Calculated properties

When tetragonal Y2Rh2Ag in P4/mbm is calculated with r²SCAN, the ΔE_hull is 42 meV per atom, the cohesive energy (E_coh) is 5.06 eV atom⁻¹, the electronic DOS g(EF) is 0.52 per eV per atom, the unrenormalized Sommerfeld coefficient γ0 is 6.15 mJ/(mol K²) and the mass per unit volume is 8.04 g/cm³.

We ran r²SCAN on Ba4AuSi22 in Ama2 and found that its ΔE_hull is 40 meV per atom, its cohesive energy (E_coh) is 4.44 eV atom⁻¹, its electronic DOS g(EF) is 0.47 per eV per atom, its unrenormalized Sommerfeld coefficient γ0 is 29.7 mJ/(mol K²), its mass per unit volume is 4.03 g/cm³ and its E_form (SOC) is -0.212 eV atom⁻¹.

We ran a learned potential, harmonic, on a structure that the potential relaxed and DFT didn't on orthorhombic CsLaCdS3 in Cmcm and found that its MLIP ratio of the top to the bottom of the first phonon gap (1 if gapless) is 1.21, its vibrational zero-point energy calculated with a machine learning force field is 28.8 meV per atom and its S_vib (298 K, MLIP) is 229.8 J/(mol K).

We ran r²SCAN on Cu5Ga in P-62m and found that its ΔE_hull is 0.0 meV per atom, its cohesive energy (E_coh) is 3.79 eV atom⁻¹, its electronic DOS g(EF) is 0.27 per eV per atom, its unrenormalized Sommerfeld coefficient γ0 is 3.78 mJ/(mol K²) and its mass per unit volume is 9.03 g/cm³.

When Tl2CuPdCl6 in I4/mmm is calculated with r²SCAN, the ΔE_hull is 17 meV per atom, the cohesive energy (E_coh) is 2.91 eV atom⁻¹, the electronic DOS g(EF) is 0.14 per eV per atom, the unrenormalized Sommerfeld coefficient γ0 is 3.3 mJ/(mol K²), the mass per unit volume is 5.63 g/cm³ and the E_form (SOC) is -0.876 eV atom⁻¹.

We ran r²SCAN on orthorhombic Mg14GaSi in Amm2 and found that its ΔE_hull is 90 meV per atom, its cohesive energy (E_coh) is 1.95 eV atom⁻¹, its electronic DOS g(EF) is 0.37 per eV per atom, its unrenormalized Sommerfeld coefficient γ0 is 13.8 mJ/(mol K²) and its mass per unit volume is 2.13 g/cm³.

When monoclinic Ca8Ga2Sn in C2/m is calculated with r²SCAN, the ΔE_hull is 30 meV per atom, the cohesive energy (E_coh) is 2.74 eV atom⁻¹, the electronic DOS g(EF) is 0.40 per eV per atom, the unrenormalized Sommerfeld coefficient γ0 is 10.3 mJ/(mol K²), the mass per unit volume is 2.77 g/cm³ and the E_form (SOC) is -0.413 eV atom⁻¹.

When tetragonal Nb2Co2AlBi in I-42d is calculated with r²SCAN, the S_vib(50 K) is 11.4 J/(mol K), the S_vib(100 K) is 45.6 J/(mol K), the S_vib(200 K) is 116.4 J/(mol K), the S_vib(298 K) is 168.0 J/(mol K), the S_vib(600 K) is 267.6 J/(mol K) and the S_vib(1000 K) is 342.6 J/(mol K).

We ran r²SCAN on tetragonal CaLaAlO4 in I4mm and found that its S_vib(50 K) is 6.3 J/(mol K), its S_vib(100 K) is 31.5 J/(mol K), its S_vib(200 K) is 88.2 J/(mol K), its S_vib(298 K) is 137.9 J/(mol K), its S_vib(600 K) is 243.6 J/(mol K) and its S_vib(1000 K) is 329.0 J/(mol K).

We ran r²SCAN on MoCrCoIr in Pmmm and found that its ΔE_hull is 151 meV per atom, its cohesive energy (E_coh) is 5.26 eV atom⁻¹, its electronic DOS g(EF) is 0.81 per eV per atom, its unrenormalized Sommerfeld coefficient γ0 is 7.64 mJ/(mol K²), its mass per unit volume is 12.51 g/cm³ and its E_form (SOC) is -0.023 eV atom⁻¹.

When BaLa2O4 in Cmcm is calculated with r²SCAN, the S_vib(50 K) is 22.4 J/(mol K), the S_vib(100 K) is 66.5 J/(mol K), the S_vib(200 K) is 145.6 J/(mol K), the S_vib(298 K) is 205.1 J/(mol K), the S_vib(600 K) is 319.2 J/(mol K) and the S_vib(1000 K) is 406.7 J/(mol K).

We ran r²SCAN, harmonic on monoclinic In2Zr3Te6 in C2/m (element: In) and found that its ratio of the frequencies just above and just below the lowest phonon gap in r2SCAN (1 for a gapless spectrum) is 1.08, its E_ZPE (r2SCAN) is 18.5 meV per atom, its harmonic vibrational entropy at 298 K from r2SCAN is 519 J/(mol K), its centroid of the In-projected phonon DOS calculated with r2SCAN is 53 cm-1 and its In-sublattice mean force constant at the r2SCAN level is 22 N/m.

When orthorhombic Hf2Ga3 in Fdd2 is calculated with r²SCAN, the ΔE_hull is 0.0 meV per atom, the cohesive energy (E_coh) is 4.81 eV atom⁻¹, the electronic DOS g(EF) is 0.42 per eV per atom, the unrenormalized Sommerfeld coefficient γ0 is 4.95 mJ/(mol K²), the mass per unit volume is 10.83 g/cm³ and the E_form (SOC) is -0.561 eV atom⁻¹.

We ran r²SCAN on orthorhombic SrAgGa in Pnma and found that its ΔE_hull is 69 meV per atom, its cohesive energy (E_coh) is 2.88 eV atom⁻¹, its electronic DOS g(EF) is 0.49 per eV per atom, its unrenormalized Sommerfeld coefficient γ0 is 3.51 mJ/(mol K²) and its mass per unit volume is 6.01 g/cm³.

When MgMoN2 in P63/mmc is calculated with PET-OMAD-S (machine-learned potential), the lowest q = 0 optical phonon frequency ν_opt (minus sign if imaginary) is 123.4 cm-1, the mean coefficient of linear thermal expansion at T = 300 K is 5.742 ppm/K, the α⊥c(300 K) is 4.404 ppm/K, the CTE ∥ c at 300 K is 8.416 ppm/K, the thermodynamic Grüneisen parameter γth at 300 K is 1.489 and the isobaric heat capacity Cp at T = 300 K is 67.44 J/(mol K).

We ran PBEsol+DMFT on cubic Co2GaGe in Fm-3m ((001) plane strained biaxially by +3%) and found that its γel is 16.084 mJ/(mol K²).